Task: estimate the DFT (LDA) result for Rh2Y (space group Fd-3m).
Answer: unit cell volume (Z = 8) 403.2 Å³ and volume per atom 16.80 Å³

Task: estimate the DFT-HSE06 result for AlCuSSe (space group Cm).
Answer: unit cell volume 490.2 Å³ and number of formula units Z 6

Q: What does MACE-MPA-0 (machine-learned potential) give for VNb (space group Fd-3m)?
A: The cell volume V (Z = 8) is 256.2 Å³.

Q: What does Stillinger-Weber (force field) give for Cd4Zn2Se5Te (space group P3m1)?
A: The volume of the unit cell is 321.8 Å³ and the number of formula units Z is 1.

Task: estimate the GFN1-xTB (tight binding) result for CSi (space group R-3m).
Answer: volume of the unit cell (hexagonal axes) 139.9 Å³ and number of atoms in the cell 12

Task: estimate the DFT-PBEsol result for CsK3Na4Se2Te2 (space group I4mm).
Answer: cell volume V 776.7 Å³ and number of formula units Z 2

Task: estimate the DFT-r2SCAN result for BInMn3 (space group Pm-3m).
Answer: unit cell volume (5 atoms) 71.00 Å³ and volume per atom 14.20 Å³

Task: estimate the DFT-r2SCAN result for CCo6Pd3 (space group Fmmm).
Answer: unit-cell volume 483.2 Å³ and number of formula units Z 4

Q: What does r2SCAN+rVV10 give for MnPd3Te8 (space group C2/m)?
A: The unit-cell volume is 598.6 Å³, the number of atoms in the cell is 24 and the volume per atom is 24.94 Å³.

Q: What does PET-MAD-S 1.6+D3(BJ) (machine-learned potential) give for Bi2S3 (space group P21/c)?
A: The conventional cell volume (Z = 4) is 513.4 Å³.

Q: What does DFT-r2SCAN give for defect chalcopyrite Ga2HgTe4?
A: The unit cell volume is 457.8 Å³ and the number of formula units Z is 2.

Q: What does r2SCAN+U give for Li4Mn3Nb2Ni3O16 (space group P1)?
A: The conventional cell volume (28 atoms) is 290.9 Å³.